1. YRuRhP₂ (No. 119): r2SCAN volume-specific absorption cross-section σ_abs/V of a small sphere in H₂O (400–700 nm) 17 μm²/μm³, volume-specific absorption cross-section σ_abs/V of a small sphere in H₂O (700–1350 nm) 5.0 μm²/μm³
2. Mg4IrAg3 (P4/mmm): r2SCAN volume-specific absorption cross-section σ_abs/V of a small sphere in H₂O (400–700 nm) 18 μm²/μm³, volume-specific absorption cross-section σ_abs/V of a small sphere in H₂O (700–1350 nm) 3.2 μm²/μm³
3. Hf₃Ir₃GaGe₂ (No. 189): r2SCAN volume-specific absorption cross-section σ_abs/V of a small sphere in H₂O (400–700 nm) 11 μm²/μm³, volume-specific absorption cross-section σ_abs/V of a small sphere in H₂O (700–1350 nm) 4.2 μm²/μm³
4. MgPdIn (No. 62): r2SCAN volume-specific absorption cross-section σ_abs/V of a small sphere in H₂O (400–700 nm) 19 μm²/μm³, volume-specific absorption cross-section σ_abs/V of a small sphere in H₂O (700–1350 nm) 4.1 μm²/μm³
5. Ni₃Pt₄Si (No. 139): r2SCAN volume-specific absorption cross-section σ_abs/V of a small sphere in H₂O (400–700 nm) 14 μm²/μm³, volume-specific absorption cross-section σ_abs/V of a small sphere in H₂O (700–1350 nm) 3.9 μm²/μm³
6. Sr2Pd4InGa3 (P-4m2): r2SCAN volume-specific absorption cross-section σ_abs/V of a small sphere in H₂O (400–700 nm) 35 μm²/μm³, volume-specific absorption cross-section σ_abs/V of a small sphere in H₂O (700–1350 nm) 3.6 μm²/μm³
7. Sr2PtAu3Sn4 (P-4m2): r2SCAN volume-specific absorption cross-section σ_abs/V of a small sphere in H₂O (400–700 nm) 23 μm²/μm³, volume-specific absorption cross-section σ_abs/V of a small sphere in H₂O (700–1350 nm) 6.0 μm²/μm³
8. Pt₂CuAu (No. 166): r2SCAN volume-specific absorption cross-section σ_abs/V of a small sphere in H₂O (400–700 nm) 18 μm²/μm³, volume-specific absorption cross-section σ_abs/V of a small sphere in H₂O (700–1350 nm) 3.8 μm²/μm³
9. ordered CaAg₂In₀.₅Al₁.₅ (No. 115): r2SCAN volume-specific absorption cross-section σ_abs/V of a small sphere in H₂O (400–700 nm) 30 μm²/μm³, volume-specific absorption cross-section σ_abs/V of a small sphere in H₂O (700–1350 nm) 4.0 μm²/μm³
10. α-BaAl₂Ge₂: r2SCAN volume-specific absorption cross-section σ_abs/V of a small sphere in H₂O (400–700 nm) 6.6 μm²/μm³, volume-specific absorption cross-section σ_abs/V of a small sphere in H₂O (700–1350 nm) 1.2 μm²/μm³
11. Zr₃Cu₉Al₂ (No. 71): r2SCAN volume-specific absorption cross-section σ_abs/V of a small sphere in H₂O (400–700 nm) 19 μm²/μm³, volume-specific absorption cross-section σ_abs/V of a small sphere in H₂O (700–1350 nm) 5.0 μm²/μm³
12. Ca₂RuAgN (No. 123): r2SCAN volume-specific absorption cross-section σ_abs/V of a small sphere in H₂O (400–700 nm) 31 μm²/μm³, volume-specific absorption cross-section σ_abs/V of a small sphere in H₂O (700–1350 nm) 6.0 μm²/μm³
13. Y₆Sb₂PTe₃ (No. 12): r²SCAN+rVV10 volume-specific absorption cross-section σ_abs/V of a small sphere in H₂O (400–700 nm) 11 μm²/μm³, volume-specific absorption cross-section σ_abs/V of a small sphere in H₂O (700–1350 nm) 14 μm²/μm³
14. Sc₂MgAl (No. 123): r2SCAN volume-specific absorption cross-section σ_abs/V of a small sphere in H₂O (400–700 nm) 23 μm²/μm³, volume-specific absorption cross-section σ_abs/V of a small sphere in H₂O (700–1350 nm) 5.0 μm²/μm³
15. Cu5Ag3 (P4/mmm): r2SCAN volume-specific absorption cross-section σ_abs/V of a small sphere in H₂O (400–700 nm) 30 μm²/μm³, volume-specific absorption cross-section σ_abs/V of a small sphere in H₂O (700–1350 nm) 1.1 μm²/μm³
16. TiNi₁₂Ge₃ (No. 123): r2SCAN volume-specific absorption cross-section σ_abs/V of a small sphere in H₂O (400–700 nm) 14 μm²/μm³, volume-specific absorption cross-section σ_abs/V of a small sphere in H₂O (700–1350 nm) 2.4 μm²/μm³
17. Cu₉GaAl₂ (No. 123): r2SCAN volume-specific absorption cross-section σ_abs/V of a small sphere in H₂O (400–700 nm) 24 μm²/μm³, volume-specific absorption cross-section σ_abs/V of a small sphere in H₂O (700–1350 nm) 1.0 μm²/μm³
18. SrPdAu₁₁ (No. 12): r2SCAN volume-specific absorption cross-section σ_abs/V of a small sphere in H₂O (400–700 nm) 24 μm²/μm³, volume-specific absorption cross-section σ_abs/V of a small sphere in H₂O (700–1350 nm) 4.5 μm²/μm³
19. La₄SbAs₂S (No. 74): r²SCAN+rVV10 volume-specific absorption cross-section σ_abs/V of a small sphere in H₂O (400–700 nm) 10 μm²/μm³, volume-specific absorption cross-section σ_abs/V of a small sphere in H₂O (700–1350 nm) 4.9 μm²/μm³
20. La₅BiS₄ (No. 139): r²SCAN+rVV10 volume-specific absorption cross-section σ_abs/V of a small sphere in H₂O (400–700 nm) 23 μm²/μm³, volume-specific absorption cross-section σ_abs/V of a small sphere in H₂O (700–1350 nm) 23 μm²/μm³
21. Li₄Sm₃Ge₄ (No. 71): r2SCAN volume-specific absorption cross-section σ_abs/V of a small sphere in H₂O (400–700 nm) 14 μm²/μm³, volume-specific absorption cross-section σ_abs/V of a small sphere in H₂O (700–1350 nm) 6.1 μm²/μm³
22. SrScAg₂ (No. 123): r2SCAN volume-specific absorption cross-section σ_abs/V of a small sphere in H₂O (400–700 nm) 31 μm²/μm³, volume-specific absorption cross-section σ_abs/V of a small sphere in H₂O (700–1350 nm) 10 μm²/μm³
23. ordered Hf₂Sn₀.₅Ge₀.₅N (No. 187): r2SCAN volume-specific absorption cross-section σ_abs/V of a small sphere in H₂O (400–700 nm) 14 μm²/μm³, volume-specific absorption cross-section σ_abs/V of a small sphere in H₂O (700–1350 nm) 5.5 μm²/μm³
24. Ta2Pd8Ga (Immm): r2SCAN volume-specific absorption cross-section σ_abs/V of a small sphere in H₂O (400–700 nm) 8.6 μm²/μm³, volume-specific absorption cross-section σ_abs/V of a small sphere in H₂O (700–1350 nm) 3.7 μm²/μm³
25. Ti₃Al₅ (No. 139): r2SCAN volume-specific absorption cross-section σ_abs/V of a small sphere in H₂O (400–700 nm) 14 μm²/μm³, volume-specific absorption cross-section σ_abs/V of a small sphere in H₂O (700–1350 nm) 4.1 μm²/μm³
26. ordered BaPt₂In₀.₅Ga₁.₅ (No. 115): r2SCAN volume-specific absorption cross-section σ_abs/V of a small sphere in H₂O (400–700 nm) 26 μm²/μm³, volume-specific absorption cross-section σ_abs/V of a small sphere in H₂O (700–1350 nm) 5.7 μm²/μm³
27. CaMg₂Au₄Al (No. 166): r2SCAN volume-specific absorption cross-section σ_abs/V of a small sphere in H₂O (400–700 nm) 14 μm²/μm³, volume-specific absorption cross-section σ_abs/V of a small sphere in H₂O (700–1350 nm) 3.3 μm²/μm³
28. RhAu2Zn8 (C2/m): r2SCAN volume-specific absorption cross-section σ_abs/V of a small sphere in H₂O (400–700 nm) 18 μm²/μm³, volume-specific absorption cross-section σ_abs/V of a small sphere in H₂O (700–1350 nm) 2.8 μm²/μm³
29. ZrCuZnSn (No. 47): r2SCAN volume-specific absorption cross-section σ_abs/V of a small sphere in H₂O (400–700 nm) 13 μm²/μm³, volume-specific absorption cross-section σ_abs/V of a small sphere in H₂O (700–1350 nm) 6.9 μm²/μm³
30. La₃Ag₄Zn₂ (No. 12): r2SCAN volume-specific absorption cross-section σ_abs/V of a small sphere in H₂O (400–700 nm) 33 μm²/μm³, volume-specific absorption cross-section σ_abs/V of a small sphere in H₂O (700–1350 nm) 3.6 μm²/μm³
31. MgZr3As4 (Cmmm): r2SCAN volume-specific absorption cross-section σ_abs/V of a small sphere in H₂O (400–700 nm) 15 μm²/μm³, volume-specific absorption cross-section σ_abs/V of a small sphere in H₂O (700–1350 nm) 8.9 μm²/μm³
32. Pd₅Sb (No. 65): r2SCAN volume-specific absorption cross-section σ_abs/V of a small sphere in H₂O (400–700 nm) 17 μm²/μm³, volume-specific absorption cross-section σ_abs/V of a small sphere in H₂O (700–1350 nm) 4.2 μm²/μm³